Computed values

When YTi₂InC (P4/mmm) is calculated with r2SCAN+SOC, the unit-cell volume is 89.36 Å³ and the number of formula units Z is 1.

We ran DFT-PBEsol on Sc₃Hf₂N₄ (R3̄m) and found that its cell volume (hexagonal axes, Z = 3) is 341.7 Å³.